DFT results

Compound  Space group  Case  Theory  Remark  Result
ScAsS3  Pnma  S vacancy, site 4c at 0.3 0.25 0.21, in the growth that favours it most  r²SCAN+rVV10 with HSE06 band edges  -  charge-state +2 formation energy (EF at the VB maximum) -0.40 eV
cubic Zn₃BeSe₄  P-43m, cubic  zinc monovacancy (V_Zn), in the growth that favours it most  r²SCAN with HSE06 band edges  further charges may be stable  charge-state +2 formation energy (EF at the VB maximum) 1.81 eV; charge-state 0 formation energy (EF at the VB maximum) 2.19 eV; charge-state -1 formation energy (EF at the VB maximum) 2.47 eV; charge-state -2 formation energy (EF at the VB maximum) 3.60 eV
rhombohedral CdCN₂  R-3m, rhombohedral  cadmium monovacancy (V_Cd), in equilibrium with the phases into which the crystal would decompose  r²SCAN with HSE06 band edges  further charges may be stable  charge-state +2 formation energy (EF at the VB maximum) 4.52 eV; charge-state +1 formation energy (EF at the VB maximum) 5.13 eV; charge-state 0 formation energy (EF at the VB maximum) 4.18 eV; charge-state -2 formation energy (EF at the VB maximum) 5.32 eV
hexagonal La₃CuGeSe₇  P6₃, hexagonal  germanium-site antimony (Sb_Ge), in the growth that favours it most  r²SCAN+rVV10 with HSE06 band edges  -  charge-state +1 formation energy (EF at the VB maximum) -0.43 eV; charge-state 0 formation energy (EF at the VB maximum) 0.69 eV; charge-state -1 formation energy (EF at the VB maximum) 2.04 eV
tetragonal Y₄Si₂O₇S₃  I4₁/amd, tetragonal  sulfur-site fluorine (F_S), site 4a at 0 0.75 0.12, in the growth that favours it most  r²SCAN with HSE06 band edges  -  charge-state +1 formation energy (EF at the VB maximum) -1.85 eV; charge-state 0 formation energy (EF at the VB maximum) 1.62 eV
monoclinic ZnRhF₅  C2/c, monoclinic  fluorine-site oxygen (O_F), site 4e at 0 0.12 0.25, in the growth that favours it most  r²SCAN with HSE06 band edges  further charges may be stable  charge-state 0 formation energy (EF at the VB maximum) -0.08 eV; charge-state -1 formation energy (EF at the VB maximum) 2.32 eV
monoclinic LiBa₂ReN₄  P2₁/m, monoclinic  nitrogen monovacancy (V_N), site 2e at 0.37 0.25 0.03, in the growth that favours it most  r²SCAN with HSE06 band edges  further charges may be stable  charge-state +1 formation energy (EF at the VB maximum) -1.99 eV
orthorhombic Sr₂MgSb₂  Cmc2₁, orthorhombic  interstitial hydrogen atom (Hᵢ), in the growth that favours it most  r²SCAN+rVV10 with HSE06 band edges  -  charge-state +1 formation energy (EF at the VB maximum) 0.94 eV; charge-state -1 formation energy (EF at the VB maximum) 2.06 eV
orthorhombic Sr₂LaGaO₅  Fmmm, orthorhombic  gallium on the lanthanum site (Ga_La), in the growth that favours it most  r²SCAN with HSE06 band edges  -  charge-state +2 formation energy (EF at the VB maximum) 0.30 eV; charge-state 0 formation energy (EF at the VB maximum) 1.60 eV; charge-state -1 formation energy (EF at the VB maximum) 4.78 eV; charge-state -2 formation energy (EF at the VB maximum) 7.42 eV
wurtzite GaN  -  interstitial hydrogen atom (Hᵢ), in the growth that favours it most  r²SCAN with HSE06 band edges  -  charge-state +1 formation energy (EF at the VB maximum) 0.31 eV; charge-state -1 formation energy (EF at the VB maximum) 5.68 eV
BaLa2O4  Fd-3m  O vacancy, in the growth that favours it most  r²SCAN with HSE06 band edges  further charges may be stable  charge-state +2 formation energy (EF at the VB maximum) -5.69 eV; charge-state +1 formation energy (EF at the VB maximum) -3.04 eV; charge-state 0 formation energy (EF at the VB maximum) 0.99 eV
Ba2SeS  R-3m  La on Ba's site, in the growth that favours it most  r²SCAN+rVV10 with HSE06 band edges  further charges may be stable  charge-state +1 formation energy (EF at the VB maximum) -2.43 eV; charge-state 0 formation energy (EF at the VB maximum) 0.43 eV
rhombohedral MgGa₂Se₂S₂  R-3m, rhombohedral  gallium monovacancy (V_Ga), in the growth that favours it most  r²SCAN+rVV10 with HSE06 band edges  further charges may be stable  charge-state +3 formation energy (EF at the VB maximum) 1.55 eV; charge-state +2 formation energy (EF at the VB maximum) 0.92 eV; charge-state +1 formation energy (EF at the VB maximum) 0.97 eV; charge-state 0 formation energy (EF at the VB maximum) 2.36 eV; charge-state -1 formation energy (EF at the VB maximum) 3.08 eV; charge-state -2 formation energy (EF at the VB maximum) 4.99 eV
monoclinic YIn₃S₆  P2₁/m, monoclinic  indium-site iron (Fe_In), site 2e at 0.98 0.25 0.7, in the growth that favours it most  r²SCAN with HSE06 band edges  further charges may be stable  charge-state +3 formation energy (EF at the VB maximum) -0.63 eV; charge-state +2 formation energy (EF at the VB maximum) -0.11 eV; charge-state +1 formation energy (EF at the VB maximum) 0.19 eV; charge-state 0 formation energy (EF at the VB maximum) 0.59 eV; charge-state -1 formation energy (EF at the VB maximum) 2.48 eV
hexagonal La2O3  P-3m1  Fe on La's site, in the growth that favours it most  r²SCAN with HSE06 band edges  further charges may be stable  charge-state -3 formation energy (EF at the VB maximum) 14.05 eV
monoclinic Cd₂Ge₂As₃P  C2, monoclinic  phosphorus monovacancy (V_P), in the growth that favours it most  r²SCAN+rVV10 with HSE06 band edges  -  charge-state 0 formation energy (EF at the VB maximum) 1.69 eV; charge-state -1 formation energy (EF at the VB maximum) 2.01 eV; charge-state -2 formation energy (EF at the VB maximum) 3.19 eV; charge-state -3 formation energy (EF at the VB maximum) 4.60 eV
monoclinic Cu₂SiTe₃  Cc, monoclinic  silicon self-interstitial (Siᵢ), in the growth that favours it most  r²SCAN+rVV10 with HSE06 band edges  -  charge-state +2 formation energy (EF at the VB maximum) 1.98 eV; charge-state 0 formation energy (EF at the VB maximum) 2.43 eV; charge-state -2 formation energy (EF at the VB maximum) 4.06 eV
orthorhombic CaB₄S₇  Pmn2₁, orthorhombic  boron-site beryllium (Be_B), site 4b at 0.25 0.17 0.39, in the growth that favours it most  r²SCAN with HSE06 band edges  further charges may be stable  charge-state +1 formation energy (EF at the VB maximum) 1.24 eV; charge-state 0 formation energy (EF at the VB maximum) 1.22 eV; charge-state -1 formation energy (EF at the VB maximum) 1.86 eV
tetragonal Rb₃PdH₅  P4/mbm, tetragonal  rubidium self-interstitial (Rbᵢ), in equilibrium with the phases into which the crystal would decompose  r²SCAN with HSE06 band edges  further charges may be stable  charge-state +1 formation energy (EF at the VB maximum) -1.42 eV
hexagonal YScO₃  P6₃cm, hexagonal  yttrium-site zirconium (Zr_Y), site 2a at 0 0 0, in the growth that favours it most  r²SCAN with HSE06 band edges  further charges may be stable  charge-state +1 formation energy (EF at the VB maximum) -4.06 eV
monoclinic HgCdO₂  C2/m, monoclinic  mercury self-interstitial (Hgᵢ), in equilibrium with the phases into which the crystal would decompose  r²SCAN with HSE06 band edges  further charges may be stable; The perfect crystal gains by a distortion that a defect or a carrier set off in another calculation, so it is probably unstable at 0 K, and these numbers are for the undistorted form  charge-state +1 formation energy (EF at the VB maximum) 1.75 eV; charge-state 0 formation energy (EF at the VB maximum) 2.99 eV
hexagonal W₂SeS₃  P-6m2, hexagonal  selenium monovacancy (V_Se), in the growth that favours it most  r²SCAN+rVV10 with HSE06 band edges  -  charge-state 0 formation energy (EF at the VB maximum) 1.61 eV; charge-state -1 formation energy (EF at the VB maximum) 3.10 eV
chalcopyrite BeSiN₂  -  beryllium-site vanadium, in the growth that favours it most  r²SCAN with HSE06 band edges  -  charge-state +3 formation energy (EF at the VB maximum) -3.10 eV; charge-state +2 formation energy (EF at the VB maximum) -2.36 eV; charge-state 0 formation energy (EF at the VB maximum) 3.50 eV; charge-state -1 formation energy (EF at the VB maximum) 8.38 eV; charge-state -2 formation energy (EF at the VB maximum) 13.97 eV
orthorhombic SrThBr₆  Pmma, orthorhombic  strontium-site lithium (Li_Sr), in the growth that favours it most  r²SCAN+rVV10 with HSE06 band edges  further charges may be stable  charge-state +1 formation energy (EF at the VB maximum) 1.45 eV; charge-state 0 formation energy (EF at the VB maximum) 1.61 eV; charge-state -1 formation energy (EF at the VB maximum) 2.80 eV